First-principles data

LuNi5 (P6/mmm) by r2SCAN meta-GGA -> unit cell volume (6 atoms) 77.46 Å³
C9CsSc18 (P-31m) by r2SCAN meta-GGA -> unit cell volume 620.5 Å³, number of atoms in the cell 28
alpha′-CoFe by DFT-LDA -> unit cell volume 21.23 Å³, number of formula units Z 1
Ga3Pt2Y2 (P-1) by DFT (PBEsol) -> unit cell volume 129.6 Å³, number of atoms in the cell 7, volume per atom 18.51 Å³
AlB6Fe6Ga2 (C2/m) by DFT (PBEsol) -> unit cell volume 268.6 Å³, number of atoms in the cell 30, volume per atom 8.952 Å³
BaN2Se2Sr4 (C2/m) by r2SCAN meta-GGA -> unit cell volume (18 atoms) 493.7 Å³, volume per atom 27.43 Å³
Pt2AuCu (P4/mmm) by MACE-MPA-0 (machine-learned potential) -> unit cell volume 61.29 Å³, number of atoms in the cell 4, volume per atom 15.32 Å³
C2CaCoCr (I-4m2) by PET-OMat-S (machine-learned potential) -> unit cell volume (10 atoms) 125.0 Å³
GeS4Sr2 (P21/m) by r2SCAN+rVV10 -> unit cell volume 347.6 Å³, number of formula units Z 2
As2CoNiY (P4/nmm) by MACE-MPA-0 (machine-learned potential) -> unit cell volume 158.9 Å³, number of atoms in the cell 10, volume per atom 15.89 Å³
Al4Fe9Ti3 (P4/mmm) by r2SCAN meta-GGA -> unit cell volume (Z = 1) 207.2 Å³
Al3GaGe4Mn4 (I4mm) by r2SCAN meta-GGA -> unit cell volume 357.6 Å³, number of formula units Z 2, volume per atom 14.90 Å³
O7SnV2 (Pa-3) by r2SCAN meta-GGA -> unit cell volume 674.8 Å³, number of atoms in the cell 40
As2HfTi2Zr (Cmcm) by HSE06 hybrid DFT -> unit cell volume 415.9 Å³, number of atoms in the cell 24
rhombohedral S (R-3) by MS2 -> unit cell volume (hexagonal axes) 498.6 Å³, number of atoms in the cell 18
IrO3Pb2 (Immm) by vdW-DF-cx -> unit cell volume 185.5 Å³, number of atoms in the cell 12